PET-OMat-S (machine-learned potential) gives NbRu3Si2 [P4/mmm] a unit cell volume (6 atoms) of 82.33 Å³. SevenNet-0 (machine-learned potential) gives LaCoSi2 [Cmcm] a unit cell volume (16 atoms) of 288.5 Å³. HISS gives alpha-FeF3 (remark: not the ground state) a unit cell volume (hexagonal axes, Z = 6) of 323.6 Å³ and a volume per atom of 13.48 Å³. MACE-MPA-0+D3(BJ) (machine-learned potential) predicts that MgCd2Zn2Se5 [Imm2] has a unit cell volume of 515.5 Å³ and a number of formula units Z of 2. r2SCAN predicts that Hf2Rh5Ga [Pbam] has a unit cell volume of 240.5 Å³, a number of formula units Z of 2 and a volume per atom of 15.03 Å³. PBE predicts that LiLaRh4B4 [F222] has a unit cell volume (Z = 4) of 578.8 Å³. HISS+SOC gives In3PSb2 [P3m1] a unit cell volume (12 atoms) of 372.4 Å³ and a volume per atom of 31.03 Å³. N12 gives HfTi2Mo9 [Immm] a unit cell volume (Z = 2) of 378.6 Å³ and a volume per atom of 15.77 Å³. r2SCAN predicts that rutile GeO2 [P42/mnm] has a unit cell volume (6 atoms) of 56.10 Å³. LDA predicts that In3GaP2Sb2 [Cm] has a unit cell volume (16 atoms) of 441.5 Å³. SevenNet-0 (machine-learned potential) gives PbCdSe2 [R3m] a unit cell volume (hexagonal axes, 12 atoms) of 412.2 Å³ and a volume per atom of 34.35 Å³. r2SCAN gives Cs2AgSbTe4 [Fddd] a unit cell volume (Z = 8) of 2706 Å³ and a volume per atom of 42.28 Å³. r2SCAN predicts that Hf5Sn4 [P6_3/mcm] has a unit cell volume of 388.4 Å³ and a number of atoms in the cell of 18. r2SCAN predicts that La2Au3ZnSi4 [P-4m2] has a unit cell volume (Z = 1) of 194.7 Å³. SevenNet-l3i5 (machine-learned potential) gives KNa2AuSe2 [Pnnm] a unit cell volume (Z = 2) of 340.1 Å³. MACE-MPA-0 (machine-learned potential) predicts that LaPbAlHfO6 [F-43m] has a unit cell volume of 504.7 Å³ and a number of formula units Z of 4. PBE+D3(BJ) predicts that SnO2 [P6_222] has a unit cell volume of 205.8 Å³, a number of atoms in the cell of 9 and a volume per atom of 22.87 Å³. PBEsol gives Sc2Cu2C [R-3m] a unit cell volume (hexagonal axes, Z = 3) of 224.1 Å³. PBEsol predicts that Mg3Zn2O5 [C2/m] has a unit cell volume of 189.9 Å³ and a number of formula units Z of 2. r2SCAN+rVV10 predicts that (BF3)(PF3) [P2_12_12_1] has a unit cell volume of 445.1 Å³ and a number of atoms in the cell of 32. PBEsol predicts that WMo3 [P4/mmm] has a unit cell volume (4 atoms) of 61.63 Å³. r2SCAN gives SrCuGe3 [I4mm] a unit cell volume (Z = 2) of 199.4 Å³. r2SCAN gives Y3Co4Ga2 [C2/m] a unit cell volume (Z = 2) of 329.0 Å³ and a volume per atom of 18.28 Å³. r2SCAN predicts that CrPt2Cu [Pmmm] has a unit cell volume of 55.56 Å³ and a number of atoms in the cell of 4.